Simulation summary

Calculations on BaCoF5 (P212121) with r²SCAN+U yield an energy above hull of 0.0 meV/atom and a density of 4.92 g/cm³.
With PBEsol+DMFT, we obtain for NbP (Pnma) a largest lasting moment of a d shell in the paramagnet of 0.082 μB, a largest instantaneous moment of a d shell of 1.722 μB and a mass enhancement of the quasiparticles of 1.096.
Calculations on a NbRh3/AlN (0001) Schottky contact with r²SCAN with HSE06 band edges (remark: this method failed its lab check) yield an electron barrier of 3.25 eV and a hole barrier of 2.35 eV.
Calculations on SrIr2O6 (P-31m) with r2SCAN yield an electrons per atom (filled shells, Ir 5d) of 6.4, a band centre from the valence band top (filled shells, Ir 5d) of -4.26 eV, an electrons per atom (filled shells, O 2p) of 4.9 and a band centre from the valence band top (filled shells, O 2p) of -4.17 eV.
With r2SCAN, we obtain for SrLaZn4 (Imm2) an energy of formation of -0.32 eV per atom.
Calculations on BaGe2F6 (C2/c) with r2SCAN yield a distance to the next valence band of 0.11 eV.
With r²SCAN+U, we obtain for Mg3V2Si4O14 (C2/c) a mean Bader charge (Mg) of 1.78 e, a mean Bader charge (V) of 1.94 e, a mean Bader charge (Si) of 3.33 e and a mean Bader charge (O) of -1.61 e.
Calculations on PdVF6 (P-1) with r²SCAN+U yield a bulk over shear modulus of 1.29, a longitudinal sound speed of 3.73 km/s, a transverse sound speed of 2.30 km/s, a mean sound speed of 2.54 km/s, a Debye temperature of 323 K and a minimum lattice thermal conductivity of 0.84 W/(m K).
Calculations on Ti2WAl (P4/mmm) with r2SCAN yield an elastic constant (C11) of 249 GPa, an elastic constant (C12) of 121 GPa, an elastic constant (C13) of 105 GPa, an elastic constant (C33) of 222 GPa, an elastic constant (C44) of 87.7 GPa and an elastic constant (C66) of 99.0 GPa.
Calculations on TiBr2 (P-3m1) with r²SCAN0 yield a spin moment of Ti of 1.64 μB.
With r²SCAN+rVV10, we obtain for CsBaSbSe4 (P21/m) a quadrupole coupling size (Ba) of 31.2 MHz, a highest NQR line (Ba) of 16.1 MHz, a field gradient Vzz (Sb) of 2.77 ×10²¹ V/m², a field gradient's asymmetry (Sb) of 0.42, a quadrupole coupling size (Sb) of 36.4 MHz and a highest NQR line (Sb) of 10.6 MHz.
Calculations on Zr3Se7 (C2/m) with r²SCAN+rVV10 yield a calculated band gap of 0.66 eV.
Calculations on CaScPd6 (P4/mmm) with r2SCAN yield a calculated band gap of 0.00 eV.
Calculations on NaCu3F7 (C2/c) with r2SCAN yield an energy of formation of -2.05 eV per atom.
With r²SCAN shifted to the HSE06 gap, we obtain for Rb2PbZnF6 (Fm-3m) a refractive index at long wavelengths of 1.59, an electronic permittivity of 2.54, a refractive index at 589 nm of 1.61, a Abbe number of 43, an onset of direct absorption at 1 per μm of 6.30 eV and a calculated onset above band gap of 0.81 eV.
With r²SCAN+U, we obtain for RaCoOsO6 (P312) a volume of 14.6 Å³ per atom.
Calculations on BaMgAg (Pnma) with r2SCAN yield a width of hyperbolic range of 0.00 eV and a mean interband ε2 from 800 to 2500 nm of 36.
Calculations on Y5Mg4Al4 (I4/m) with r2SCAN yield a volume of 24.9 Å³ per atom.
With r²SCAN+rVV10, we obtain for CsRbMgCd2Te4 (P212121) a volume of 40.7 Å³ per atom.
With r²SCAN+rVV10, we obtain for the (0001) face of CdI2-type MgI2 (P-3m1) (terminated by I over Mg) a surface energy of 0.10 J/m².
With r2SCAN, we obtain for ordered In0.875Al0.125 (Fm-3m) a plasma frequency of 10.48 eV, a rms Fermi velocity of 15.3 ×10⁵ m/s and a resistivity times mean free path of 7.30 ×10⁻¹⁶ Ω m².
With r2SCAN, we obtain for Mg2In8Sn (C2/m) an absorption of a small sphere in water (400 to 700 nm) of 5.9 μm²/μm³ and an absorption of a small sphere in water (700 to 1350 nm) of 1.4 μm²/μm³.
With r²SCAN with HSE06 band edges, we obtain for Ba vacancy in Ba5Pt2O9 (P321) (site 1a at 0 0 0) (remark: further charges may be stable) a transition level above valence band (-1/-2) of 0.96 eV and a transition level below conduction band (-1/-2) of 2.71 eV.
Calculations on the (0001) face of Sr2Bi2Te5 (P-3m1) (against: Si) with HSE06, as a correction to r²SCAN+rVV10 yield a surface ionisation energy by HSE06 of 5.40 eV and a surface electron affinity by HSE06 of 4.40 eV.
Calculations on Fe7Co (Im-3m) with Meep, on r²SCAN yield a wire-grid extinction ratio at 365 nm of 35.3 dB and a wire-grid transmittance at 365 nm of 65 %.
Calculations on Y4Ni3Cu (Pmm2) with r2SCAN (remark: metallic, and in good metals electrons carry most of the heat) yield a bulk over shear modulus of 3.53, a longitudinal sound speed of 4.20 km/s, a transverse sound speed of 1.91 km/s, a mean sound speed of 2.15 km/s, a Debye temperature of 234 K and a minimum lattice thermal conductivity of 0.60 W/(m K).
Calculations on TlIn2PuI6 (R3) with r²SCAN+rVV10 yield an electron mass (in the ab plane) of 32 m_e and an electron mass (along c) of 26 m_e.
With r2SCAN, we obtain for SrSn8 (I4/mmm) an absorption of a small sphere in water (400 to 700 nm) of 6.8 μm²/μm³ and an absorption of a small sphere in water (700 to 1350 nm) of 2.4 μm²/μm³.
With HSE06, we obtain for Gd3Pt2AuIn3 (P-62m) a calculated band gap of 0.00 eV.
Calculations on CaSeO3 (P21/c) with r2SCAN yield a shear modulus of 36.4 GPa, a Young's modulus of 91.4 GPa, a Poisson ratio of 0.25, a density of 3.91 g/cm³, a hydrostatic bulk modulus of 58.6 GPa and a universal anisotropy index of 0.92.
Calculations on holes in zircon-type TaBO4 with r²SCAN + spin-orbit coupling yield a highest power factor over relaxation time (300 K) of 9.7 ×10¹⁰ W/(m K² s), a highest power factor over relaxation time (600 K) of 24 ×10¹⁰ W/(m K² s) and a highest power factor over relaxation time (900 K) of 41 ×10¹⁰ W/(m K² s).
Calculations on C16H16N4OS (P-1) with r²SCAN+rVV10 yield a hole mass (at 6° from [110]) of 5.8 m_e, a hole mass (at 2° from [101]) of 15 m_e and a hole mass (at 22° from [1−1−1]) of 42 m_e.